Simulation summary

- C$_7$H$_{11}$MnN$_2$O$_4$P (space group P2$_1$): r²SCAN+rVV10 Curie–Weiss θ -5.7 K
- Gd$_2$O$_2$BrCl (space group P4mm): r²SCAN+rVV10 Curie–Weiss θ -23 K
- K2MnV2O7 (space group P-421m): r²SCAN+U Curie–Weiss θ -3.5 K
- Sc10Ga3Sb3 (space group P-62m): DFT-r2SCAN Curie–Weiss θ 20 K
- NiPdO3 (space group R-3): r²SCAN+U Curie–Weiss θ -19 K
- ReCeRa2O6 (space group #225): DFT-r2SCAN Curie–Weiss θ -161 K
- FeTiV$_4$O$_{12}$ (space group C2): r²SCAN+U Curie–Weiss θ 4.3 K
- Sc3ZrCo (space group C2/m): DFT-r2SCAN Curie–Weiss θ 6.9 K